Simulation summary

Task: estimate the r2SCAN+rVV10 result for cubic germanium monotelluride (space group Fm-3m).
Answer: D_calc 6.33 g/cm3, E_hull (compound itself excluded from the hull) 49 meV per atom and atomisation energy per atom 3.30 eV/atom
Measurements on it find a density of 6.16 g/cm³ (cubic, 298 K). Measurements on GeTe (R3m) find a cohesive energy of 589 kJ/mol, or 3.05 eV per atom (heats of formation).

Q: What does r2SCAN+rVV10 give for Li2GeSe3 (space group Cmc21)?
A: The D_calc is 3.81 g/cm3, the E_hull (compound itself excluded from the hull) is 1 meV per atom and the atomisation energy per atom is 3.46 eV/atom.

Task: estimate the r2SCAN result for CrMnRhGe (space group F-43m).
Answer: D_calc 8.56 g/cm3

Q: What does r2SCAN+rVV10 give for MgGeAs2 (space group P3m1)?
A: The D_calc is 4.37 g/cm3, the E_hull (compound itself excluded from the hull) is 219 meV per atom, the atomisation energy per atom is 3.14 eV/atom and the total DOS at the Fermi energy is 0.28 per eV per atom.

Task: estimate the r2SCAN+rVV10 result for amorphous Si57Ge29Ca14 oxide (remark: a learned potential made the glass).
Answer: material density 2.933 g/cm3, Young's modulus 59.527 GPa, ⟨CN_cation⟩ 4.336, average bond length 1.816 Å and formation energy relative to the pure elements -2.633 eV/atom

Q: What does r2SCAN give for LuScO2 (space group R-3m)?
A: The D_calc is 6.60 g/cm3, the E_hull (compound itself excluded from the hull) is 79 meV per atom, the atomisation energy per atom is 6.65 eV/atom and the total DOS at the Fermi energy is 0.18 per eV per atom.